DFT results

When monoclinic Ti2Nb5 (space group C2/m) (lattice parameters set to Ti2Mo5 values) is calculated with HSEsol+SOC, the density of states within about 0.2 eV of the Fermi energy is 1.175 states/eV per atom.